Computed values

Q: What does r2SCAN, against HSE06's band edges give for a Ti-for-vanadium substitution (Ti_V) in beta-zinc pyrovanadate?
A: The donor transition level below the conduction band minimum is 2.53 eV, the acceptor ionisation energy (E_A − E_V) is 1.05 eV, the energy separation between the deepest defect level and the nearest band edge is 1.05 eV, the peak emission energy E_em of the defect is 1.89 eV and the classical barrier for nonradiative carrier capture is 0.82 eV.

Task: estimate the r2SCAN+rVV10 result for LaCu2(10-11) deposited on MoSe2(0001).
Answer: shortest film–substrate distance 2.51 Å and interface dipole Δ -1.23 eV

Q: What does r2SCAN shifted to the HSE06 gap give for ThCr2Si2-type Zn2BaP2?
A: The n_∞ is 3.21, the ion-clamped dielectric constant is 10.3, the refractive index at 589 nm is 3.48, the static electronic birefringence is 0.101, the Δn at 589 nm is 0.252 and the E_onset (direct absorption, α = 1/μm) is 1.03 eV.

Q: What does DFT (r2SCAN) give for monoclinic Na6H5F (C2/m)?
A: The effective hole mass parallel to b is 1.6 mₑ, the effective mass of holes in a direction inclined at 3° to [10−1] is 2.0 mₑ and the effective mass of holes in a direction inclined at 3° to [101] is 2.3 mₑ.

Q: What does hybrid DFT (HSE06) give for trigonal SnErTlCl6 (P312) (remark: 4f levels left out)?
A: The calculated direct band gap is 4.54 eV.

Q: What does hybrid DFT (HSE06) give for monoclinic KCuS2O8 (C2/m)?
A: The calculated direct band gap is 1.94 eV and the bandgap calculated with spin–orbit coupling (SOC) is 1.77 eV.

Task: estimate the DFT (r2SCAN) result for rhombohedral Ir3Mg2Ge2 (R-3m).
Answer: ε″ (interband, 0.5 eV) 44, ε″ (interband, 0.75 eV) 26, ε″ (interband, 1 eV) 15, ε″ (interband, 1.25 eV) 13, ε″ (interband, 1.5 eV) 13 and ε″ (interband, 2 eV) 17

Q: What does DFT (r2SCAN) give for Ti5Si3/Si(110), with segregated Hf?
A: The interfacial energy is 0.22 J m-2.

Q: What does r2SCAN+rVV10 give for rhombohedral PuAcSe2 (R-3m)?
A: The Pu-projected spin moment magnitude from a calculation with spin-orbit coupling is 4.98 Bohr magnetons and the total spin magnetic moment with spin-orbit coupling is 5.56 μB per formula unit.

Task: estimate the DFT (r2SCAN) result for Sc3Zr3Al2 (Pmmm).
Answer: V/N 21.2 A^3/atom

Task: estimate the r2SCAN + SOC result for tetragonal InRbTe2 (I4/mcm).
Answer: intrinsic electrical conductivity divided by the relaxation time at 600 K 3e-05 ×10¹⁸ per Ω m s and intrinsic electrical conductivity divided by the relaxation time at 900 K 0.0032 ×10¹⁸ per Ω m s

Q: What does r2SCAN with HSE06 band edges give for a C-for-O substitution (C_O) in KTP-type potassium germanyl phosphate (position 4a, x/a = 0.11, y/b = 0.81, z/c = 0.53)?
A: The free-to-bound emission linewidth at room temperature (electron capture in charge state +2) is 1.01 eV.

Q: What does HSE06 + SOC give for double half-Heusler InNi2Ti2Sb?
A: The intrinsic carrier density at room temperature is 8.4e+14 cm^-3, the intrinsic carrier density at 600 K is 8.6e+17 cm^-3 and the intrinsic carrier density at 900 K is 1.2e+19 cm^-3.

Task: estimate the r2SCAN+rVV10 result for monoclinic H2TeCl6 (C2/c).
Answer: electron effective mass m* 4.60 mₑ

Q: What does DFT (r2SCAN) give for Ag2ZnSn (P4/mmm)?
A: The Ag 4d electron count per atom (filled states) is 9.8, the mean energy of the filled silver 4d states measured from the Fermi level is -5.26 eV, the Zn 3d electron count per atom (filled states) is 10, the mean energy of the filled zinc 3d states measured from the Fermi level is -7.86 eV, the Sn 5s electron count per atom (filled states) is 1.7 and the mean energy of the filled tin 5s states measured from the Fermi level is -7.46 eV.

Task: estimate the r2SCAN+rVV10 result for monoclinic SnHgAg2Te2S2 (C2).
Answer: bulk modulus under hydrostatic loading 42.9 GPa

Task: estimate the DFT (r2SCAN) result for Sr2MgPt3As4 (P-4m2).
Answer: NN Pt–As separation 2.52 Å, NN Mg–As separation 2.67 Å and NN Sr–As separation 3.34 Å

Task: estimate the MACE-MPA-0+D3(BJ) (machine-learned potential) result for cubic CuBeP (F-43m).
Answer: minimum optical phonon frequency ω_min at the Γ point (imaginary modes negative) 206.4 cm-1

Q: What does PET-OMat-S (machine-learned potential) give for tetragonal Cu3AgMo2Nb2 (P4mm) (remark: without LO-TO splitting)?
A: The top zone-centre optical mode is 242 cm-1.

Q: What does PET-OMat-S (machine-learned potential) give for orthorhombic In5NAs4 (Imm2)?
A: The minimum optical phonon frequency ω_min at the Γ point (imaginary modes negative) is 42.31 cm-1.

Task: estimate the rVV10 result for trigonal Mo2TiS2Se4 (P3m1) (0.5 GPa).
Answer: V/N 20.3 A^3/atom

Q: What does r2SCAN+U give for A-site-ordered perovskite Ru4Cu3PrO12?
A: The Pr 5d partial density of states at the Fermi level per eV per Pr atom is 0.059, the Cu 3d partial density of states at the Fermi level per eV per Cu atom is 0.040, the Ru 4d partial density of states at the Fermi level per eV per Ru atom is 0.98 and the O 2p partial density of states at the Fermi level per eV per O atom is 0.11.

Q: What does r2SCAN+rVV10 and r2SCAN give for orthorhombic MgSrBaAs2 (Cmc21)?
A: The wavenumber ν̃ of the most intense IR line is 263 cm-1, the intensity of the strongest IR band is 264 km/mol, the total IR intensity is 1439 km/mol and the ω_LO,max is 287 cm-1.

Q: What does DFT (r2SCAN) give for orthorhombic barium metaniobate (BaNb2O6) (Pmma) (under biaxial strain of +1.6% in the (010) plane, other dimensions fixed)?
A: The ⟨d_NN⟩ is 2.069 Å, the shortest bond length from Ba to its first coordination sphere is 2.823 Å and the first-shell Ba bond distance (max.) is 2.961 Å.

Task: estimate the r2SCAN with HSE06 band edges result for interstitial Mg in SrMg2N2 (P-3m1) (in the growth that favours it most) (remark: further charges may be stable).
Answer: defect formation energy ΔH_D,q (q = +2, E_F = E_V) -0.76 eV, defect formation energy ΔH_D,q (q = +1, E_F = E_V) 2.10 eV and defect formation energy ΔH_D,q (q = 0, E_F = E_V) 5.00 eV

Q: What does DFT (r2SCAN) give for monoclinic InNi2Sc4Ge4 (C2/m)?
A: The ε″ (interband, 0.5 eV) is 45, the ε″ (interband, 0.75 eV) is 29, the ε″ (interband, 1 eV) is 28, the ε″ (interband, 1.25 eV) is 27, the ε″ (interband, 1.5 eV) is 23 and the ε″ (interband, 2 eV) is 20.

Task: estimate the DFT (r2SCAN) result for V3Pd/AlGaAs2(001).
Answer: interfacial energy 0.55 J m-2

Q: What does PET-OMAD-S (machine-learned potential) give for trigonal GaInPAs (P3m1)?
A: The bulk modulus B is 62 GPa.

Task: estimate the DFT (r2SCAN) result for CrMn2Rh9 (P4/mmm).
Answer: plasma frequency 4.53 eV, Fermi-surface rms average of v_F 3.48 ×10⁵ m/s, resistivity–mean free path product (ρλ) 9.17 ×10⁻¹⁶ Ω m², ω_p,min 3.22 eV, plasma frequency along the direction where it is highest 5.05 eV and resistivity–mean free path product along the best axis 7.45 ×10⁻¹⁶ Ω m²

Task: estimate the r2SCAN+rVV10 result for monoclinic RuBiO4 (P21).
Answer: magnetic moment per atom 0.00 μB per atom

Q: What does DFT-LDA give for triclinic C12H7NO3 (P-1) (3 GPa)?
A: The calculated E_g^dir is 1.800 eV.

Q: What does DFT (r2SCAN) give for tetragonal Ni4Co15V (P4/mmm)?
A: The ρλ product along the least favorable axis is 15.9 ×10⁻¹⁶ Ω m² and the transport spin polarization is 26 %.